We ran r2SCAN-L on trigonal Ti2W7 [P-3m1] and found that its unit cell volume (9 atoms) is 143.9 Å³.

When monoclinic Mn3Fe [P21/m] is calculated with r2SCAN, the cell volume V (8 atoms) is 104.5 Å³.

When Hf2Mo2C3N [Pmmm] is calculated with PBEsol, the unit cell volume (Z = 1) is 88.68 Å³.

We ran PBEsol on orthorhombic Ba2Cu2S3O [Fmmm] and found that its volume of the conventional unit cell (Z = 4) is 683.6 Å³.

We ran vdW-DF-C09 on tetragonal YTeBr [P4/nmm] and found that its cell volume is 161.2 Å³, its number of atoms in the cell is 6 and its volume per atom is 26.86 Å³.

We ran r2SCAN on Ga4Sn [C2/m] and found that its unit cell volume (10 atoms) is 212.2 Å³.

When LiTi2C [Cm] is calculated with GAM, the cell volume V is 118.6 Å³ and the number of atoms in the cell is 8.

We ran PET-OMAD-S (machine-learned potential) on CsGaS2 [I4/mcm] and found that its volume of the conventional unit cell is 429.4 Å³ and its number of atoms in the cell is 16.

We ran PET-OMat-S (machine-learned potential) on monoclinic ScAlN2 [Cm] and found that its volume of the conventional unit cell is 295.6 Å³ and its number of formula units Z is 6.

We ran PET-MAD-S 1.6 (machine-learned potential) on rhombohedral GeSi4C5 [R3m] and found that its unit-cell volume (hexagonal axes) is 320.1 Å³ and its number of formula units Z is 3.

We ran PBE on tetragonal europium(III) oxybromide [P4/nmm] and found that its unit cell volume is 142.7 Å³, its number of atoms in the cell is 6 and its volume per atom is 23.78 Å³.

When monoclinic digallium tritelluride [Cc] is calculated with PET-OMat-S (machine-learned potential), the cell volume is 662.3 Å³ and the number of atoms in the cell is 20.

We ran r2SCAN+SOC on monoclinic Zr4Si7Ge [Cm] and found that its unit-cell volume (24 atoms) is 406.7 Å³.

We ran PBEsol on trigonal AgSb [P3m1] and found that its unit cell volume is 87.17 Å³ and its number of atoms in the cell is 4.

We ran PBEsol on CuPt-ordered Ga2PAs [R3m] and found that its unit cell volume (hexagonal axes) is 256.1 Å³ and its number of formula units Z is 3.

We ran PBEsol on NiAs2O4 [P42/mbc] and found that its unit-cell volume (28 atoms) is 376.6 Å³.

We ran MACE-MPA-0 (machine-learned potential) on LaScAl2O6 [I-42m] and found that its volume of the conventional unit cell (20 atoms) is 209.0 Å³.

We ran LDA on CuInI4 [P-3m1] and found that its cell volume (Z = 2) is 369.3 Å³ and its volume per atom is 30.78 Å³.

We ran r2SCAN+D3(BJ)-ATM on monoclinic BaGeAs2O8 [C2/m] and found that its cell volume V (Z = 2) is 331.9 Å³.

We ran r2SCAN on tetragonal Pr6Fe13Ge [I4/mcm] and found that its unit cell volume (Z = 4) is 1534 Å³ and its volume per atom is 19.18 Å³.

We ran MACE-MPA-0 (machine-learned potential) on stannite copper iron tin sulfide (remark: not the ground state) and found that its volume of the unit cell (Z = 2) is 322.0 Å³.

When chalcopyrite cadmium germanium diphosphide [I-42d] is calculated with LDA, the unit cell volume (16 atoms) is 345.3 Å³.

We ran r2SCAN on hexagonal Nb4AlSnC2 [P-6m2] and found that its unit cell volume (8 atoms) is 121.6 Å³.

We ran r2SCAN on rhombohedral Fe4Co3 [R-3m] and found that its cell volume V (hexagonal axes, 21 atoms) is 238.8 Å³.